DFT results

BeHg$_3$Te$_4$ in P$\bar{4}$3m, #215, holes by HSE06 + spin-orbit coupling => S at carrier concentration 1e+18 cm⁻³ and T = 600 K 572 uV/K, S at carrier concentration 1e+19 cm⁻³ and T = 600 K 380 uV/K, S at carrier concentration 1e+20 cm⁻³ and T = 600 K 190 uV/K, S at carrier concentration 1e+21 cm⁻³ and T = 600 K 64 uV/K
Ba3La2UN6 in C2/m by r2SCAN shifted to the HSE06 gap => refractive index (589 nm, 14° from c) 2.92, refractive index at 589 nm for light polarized at 32° to a 2.99, refractive index for 589 nm light polarised parallel to the b-axis 3.02
Cd4HgS3Te2 in Cm, neutral S vacancy (site 1 of 3), 30-atom cell, from the pure elements by DFT-HSE06 => formation energy E$_f$ 2.98 eV
CrLi$_6$F$_{12}$ in R$\bar{3}$, #148 by DFT-r2SCAN => mean Bader charge on lithium atoms 0.92 e, mean Bader charge on chromium atoms 2.53 e, mean Bader charge on fluorine atoms -0.67 e
Ni$_2$Y$_2$Si in Immm, #71, lattice fixed to that of Sc$_2$Ni$_2$Si by rev-vdW-DF2 => theoretical energy band gap 0.00 eV
Ca2RhSn6 in Amm2, 119Sn Mössbauer spectrum by DFT-r2SCAN => mean isomer shift δ with respect to CaSnO$_3$ or SnO$_2$ 2.14 mm/s
ZnPt$_4$La in P$\bar{6}$m2, #187 by DFT-r2SCAN (remark: metallic, and in good metals electrons carry most of the heat) => Pugh ratio (K/G) 3.35, longitudinal elastic wave velocity (v$_l$) 4.04 km s⁻¹, transverse wave speed c$_T$ 1.87 km s⁻¹, average speed of sound 2.10 km s⁻¹, T$_{Debye}$ 237 K, minimum lattice thermal conductivity κ$_{min}$ 0.62 W/(m K)
SnFeZnO$_4$ in P4$_1$22, #91 by r2SCAN+U => Fe-site μ$_{spin}$ magnitude (incl. SOC) 3.34 μB
Na$_2$N$_2$H$_{18}$B$_{12}$ in P$\bar{3}$m1, #164 by r2SCAN+rVV10 => Pugh ratio (K/G) 2.84, longitudinal elastic wave velocity (v$_l$) 4.58 km s⁻¹, transverse wave speed c$_T$ 2.24 km s⁻¹, average speed of sound 2.52 km s⁻¹, T$_{Debye}$ 359 K, minimum lattice thermal conductivity κ$_{min}$ 1.2 W/(m K)
CuPt-ordered InSb$_{0.5}$As$_{0.5}$ in R3m, #160 by r2SCAN+rVV10 => average volume per atom 31.4 A^3/atom
V$_6$BaO$_{11}$ in P6$_3$/mmc, #194 by vdW-DF3-opt2 => formation enthalpy -2.65 eV atom⁻¹
hexagonal ZnO(0001)A/rhombohedral Al$_4$C$_3$(0001) heterojunction by r2SCAN+rVV10 with HSE06 band edges => hole barrier from ZnO into Al$_4$C$_3$ -1.68 eV, electron barrier from Al$_4$C$_3$ into ZnO -1.30 eV
CaNiGe3 in I4mm by DFT-r2SCAN => electronic density of states at the Fermi level N(E$_F$) 0.31 per eV per atom
potassium thioantimonite in P2$_1$3, #198 by r2SCAN+rVV10 => formation enthalpy -1.17 eV atom⁻¹
Sn(100) on TiO2(100) (rutile structure) by r2SCAN+rVV10 => interlayer distance at the interface 2.51 angstrom
Zr2AuGa2 in P4/mbm by DFT-r2SCAN => Zr 4d partial density of states at the Fermi level per eV per Zr atom 0.48, Au 5d partial density of states at the Fermi level per eV per Au atom 0.096, Ga 4s partial density of states at the Fermi level per eV per Ga atom 0.018, Ga 4p partial density of states at the Fermi level per eV per Ga atom 0.13